Simulation summary

- cubic perovskite CaPdH3: r²SCAN Re(ε) at 633 nm -2.5, imaginary dielectric function ε2(633 nm) 1.4
- SrInGa in C2/m: r²SCAN Re(ε) at 633 nm 9.7, imaginary dielectric function ε2(633 nm) 29
- Pt2B in Fddd: r²SCAN Re(ε) at 633 nm -6.7, imaginary dielectric function ε2(633 nm) 20
- Ba2PdGa in R3m: r2SCAN+rVV10 Re(ε) at 633 nm -8.1, imaginary dielectric function ε2(633 nm) 9.3
- Ho3Cu4Si4 in Immm: r²SCAN Re(ε) at 633 nm 6.1, imaginary dielectric function ε2(633 nm) 20
- TlSn2Br6 in C2/m: r2SCAN+rVV10 Re(ε) at 633 nm 3.1, imaginary dielectric function ε2(633 nm) 0.52
- Sc2Mn3Ru in P6_3/mmc: r²SCAN Re(ε) at 633 nm -2.0, imaginary dielectric function ε2(633 nm) 25
- V2Al5Ge5 in Cmcm: r²SCAN Re(ε) at 633 nm 15, imaginary dielectric function ε2(633 nm) 27
- Cu7Ag3 in P4/mmm: r²SCAN Re(ε) at 633 nm -14, imaginary dielectric function ε2(633 nm) 6.1
- Sr2Pd3ZnSn4 in P-4m2: r²SCAN Re(ε) at 633 nm -7.3, imaginary dielectric function ε2(633 nm) 12
- Ag4ZnGa in Pmm2: r²SCAN Re(ε) at 633 nm -18, imaginary dielectric function ε2(633 nm) 15
- SrCu3Al2 in Cmcm: r²SCAN Re(ε) at 633 nm -5.5, imaginary dielectric function ε2(633 nm) 17
- WMnPd6 in P4/mmm: r²SCAN Re(ε) at 633 nm 0.85, imaginary dielectric function ε2(633 nm) 40
- Sc4RhGa2Al in R-3m: r²SCAN Re(ε) at 633 nm 2.2, imaginary dielectric function ε2(633 nm) 18
- Sc3NiAl2 in P4/mmm: r²SCAN Re(ε) at 633 nm 2.4, imaginary dielectric function ε2(633 nm) 20
- Pu3Pd4 in R-3: r²SCAN imaginary dielectric function ε2(633 nm) 20
- Ti5Ta2Nb in Fmm2: r²SCAN Re(ε) at 633 nm -0.49, imaginary dielectric function ε2(633 nm) 19
- LaNiPd2Ga4 in R-3m: r²SCAN Re(ε) at 633 nm -0.98, imaginary dielectric function ε2(633 nm) 15
- Mg6Au2Al in Immm: r²SCAN Re(ε) at 633 nm -26, imaginary dielectric function ε2(633 nm) 18
- Nb2IrS6 in C2/m: r2SCAN+rVV10 Re(ε) at 633 nm 11, imaginary dielectric function ε2(633 nm) 4.1
- BaNi2Si2 in Cmcm: r²SCAN Re(ε) at 633 nm -1.8, imaginary dielectric function ε2(633 nm) 15
- Ba2MgPt3Sn4 in P-4m2: r²SCAN Re(ε) at 633 nm -5.0, imaginary dielectric function ε2(633 nm) 12
- Sr2CaZn3Sn4 in P-4m2: r²SCAN Re(ε) at 633 nm -0.25, imaginary dielectric function ε2(633 nm) 23
- Hf2RhAl3 in R-3m: r²SCAN Re(ε) at 633 nm -4.3, imaginary dielectric function ε2(633 nm) 19
- YNiP2 in P4/nmm: r²SCAN Re(ε) at 633 nm 0.02, imaginary dielectric function ε2(633 nm) 13
- Fe2NbGe in Fm-3m: r²SCAN Re(ε) at 633 nm 7.4, imaginary dielectric function ε2(633 nm) 24
- Zn2Ga in Pnma: r²SCAN Re(ε) at 633 nm 1.6, imaginary dielectric function ε2(633 nm) 43
- MgPd2Al2 in P-3m1: r²SCAN Re(ε) at 633 nm -6.2, imaginary dielectric function ε2(633 nm) 8.4
- SrZn3Sb3 in R-3: r2SCAN+rVV10 Re(ε) at 633 nm 8.1, imaginary dielectric function ε2(633 nm) 4.0
- LiSrMgSn2 in I-4m2: r²SCAN Re(ε) at 633 nm 4.4, imaginary dielectric function ε2(633 nm) 20
- Sr2Ir3PtSb4 in P-4m2: r²SCAN Re(ε) at 633 nm -3.8, imaginary dielectric function ε2(633 nm) 9.4
- Ti2CrNiIr2Al2 in P-4m2: r²SCAN Re(ε) at 633 nm 13, imaginary dielectric function ε2(633 nm) 23